## AuAg₄Zn₄ in I4/mmm, (110) facet, thickness t = 18.6 Å
SCAN+rVV10 results
remark: doubtful: it includes the strain energy of another functional's geometry
surface energy: 1.25 J/m2

## BaZnPb in P63/mmc, holes
r2SCAN+SOC results
remark: The undoped crystal's own electrons and holes change the coefficient by 10 μV/K or more up to 10²⁰ per cm³ at 300 K, up to 10²⁰ at 600 K and up to 10²¹ at 900 K, and the second set's often at heavier doping and lower temperature too. Those values, of which some even have their sign reversed, hang on the overlap, and on giving electrons and holes the same relaxation time. r2SCAN can close a real gap
Seebeck coefficient at 900 K (doping 1e+18 per cm³): -53 μV/K
Seebeck coefficient at 900 K (doping 1e+19 per cm³): -52 μV/K
Seebeck coefficient at 900 K (doping 1e+20 per cm³): -43 μV/K
Seebeck coefficient at 900 K (doping 1e+21 per cm³): 46 μV/K

## ZnBeTe₂ in Cm
r2SCAN+rVV10 results
mean phonon frequency (Zn): 147 cm-1
mean phonon frequency (Be): 422 cm-1
mean phonon frequency (Te): 119 cm-1

## ScInTeO₆ in P-31c
r²SCAN results
static dielectric constant: 13.0

## Ta₂Nb₇ in C2/m, under biaxial strain of +1% in the (100) plane
r²SCAN results
longest distance from Nb to its first shell of neighbours: 3.345 Å
strain normal to the (100) plane: -1.565 %

## Ti₄InAlN₂ in P-3m1
r²SCAN results
shear modulus: 117 GPa
Young's modulus: 282 GPa

## CoPdF6 in R-3
r2SCAN+U results
magnetisation: 0.36 T

## Mn₃Pd₂Au₆ in C2/m
r²SCAN results
formation energy: -0.25 eV/atom

## NaCuCdGeS4 in I-4
HSE06+D3 results
calculated band gap: 2.53 eV

## β-BaZn₂As₂ in I4/mmm
r²SCAN results
electrons per atom (filled shells, As 4p): 4.8
band centre from the Fermi level (filled shells, As 4p): -2.82 eV

## Hf₂Ni₃Cu₂ in C2/m
r²SCAN results
field gradient Vzz (Hf): -10.8 ×10²¹ V/m²
field gradient's asymmetry (Hf): 0.60
quadrupole coupling size (Hf): 878 MHz
highest NQR line (Hf): 181 MHz
field gradient Vzz (Cu): -2.39 ×10²¹ V/m²
field gradient's asymmetry (Cu): 0.43

## Ga27As25N2 in P1
r²SCAN results
energy above hull: 58 meV/atom
cohesive energy: 3.34 eV/atom
density: 5.37 g/cm³

## Ba₆Au₃Cu₉Zn₂As₁₀ in P1, pair in the middle configuration
HSE06 results
density of states within about 0.4 eV of the Fermi level: 0.180 states/eV per atom

## AgMgP2O7 in C2, at 300 K
r²SCAN results
lattice thermal conductivity within one 100 nm grain (a): 2.0 W/(m K)
lattice thermal conductivity within one 100 nm grain (b): 2.4 W/(m K)
lattice thermal conductivity within one 100 nm grain (c): 2.7 W/(m K)

## GeSiC in P3m1
GFN1-xTB (tight binding) results
lowest optical phonon at the zone centre (negative if imaginary): 38.61 cm⁻¹

## TlBiCoCl₆ in P312
HSE06 results
sizes of the largest moments within atomic spheres (Co): 2.70 μB

## Ni₃Al₂Si₃ in P4/nmm, (102) facet, non-spin-polarized
r²SCAN results
surface energy: 1.53 J/m2

## CrMn₂Ni in P4/mmm
r2SCAN+SOC results
orbital moments (spins along c, Ni): 0.047 μB
orbital moments (spins along a, Ni): 0.048 μB

## In₄Al₂AsPSb₄ in C2
PBEsol results
formation energy: -0.12 eV/atom

## Ru₄Rh₇Pt in P-1
r²SCAN results
mean Bader basin volume (Ru): 13.4 Å³
mean Bader basin volume (Rh): 13.7 Å³
mean Bader basin volume (Pt): 15.8 Å³

## La5Co2Ni in I4/mcm
r²SCAN results
mean field temperature: 896 K
Curie Weiss temperature: 549 K

## ZrRhAs in F-43m
DD-r2SCANH results
calculated band gap: 1.73 eV

## silver tellurate in Pbam
r²SCAN results
formation energy: -0.64 eV/atom

## KU₂Se₆ in C2/m
r2SCAN+rVV10 results
density: 6.71 g/cm³
cohesive energy: 4.61 eV/atom

## Al₃PAsSb in P1, V_P× (site 1 of 2), 48 atoms per supercell
PBEsol results
remark: doubtful
net spin moment of the cell: 0.495 μB
largest spin moment on one atom: 0.059 μB

## Fm-3m potassium sulfide (110)/R-3m calcium cyanamide (01-12) interface
r2SCAN+rVV10 results
work of separation: 0.68 J/m²
shortest distance across: 2.73 Å
interface dipole: -0.62 eV

## C₂₄H₂₈N₂ in P-1
r2SCAN+rVV10 results
distance to the next valence band: 0.40 eV

## Sc₃TaN₄ in Cmmm, (201) facet
r²SCAN results
surface energy: 1.48 J/m2

## P-3m1 Ta2C(0001) on F-43m Li2AgSb(110)
r2SCAN+rVV10 with HSE06 band edges results
remark: this method failed a lab check: a barrier's change between two metals on one substrate
electron barrier: 0.512 eV
hole barrier: 0.154 eV

## Ti₃In in Pm-3m
r2SCAN+SOC results
orbital moments (spins along a, Ti): -0.015 μB

## CoPdTe₄ in C2/m
r2SCAN+rVV10 results
field gradient Vzz (Co): 2.00 ×10²¹ V/m²
field gradient's asymmetry (Co): 0.23
quadrupole coupling size (Co): 20.3 MHz
highest NQR line (Co): 4.33 MHz
field gradient Vzz (Pd): 2.24 ×10²¹ V/m²
field gradient's asymmetry (Pd): 0.51

## K6OSe2 in P-3m1
PBEsol results
onset of strong absorption (10 per μm): 2.931 eV
reflectance at 589 nm: 14.83 %
refractive index at 589 nm: 2.244
extinction coefficient at 589 nm: 0.119
refractive index at 193 nm: 1.150
extinction coefficient at 193 nm: 1.294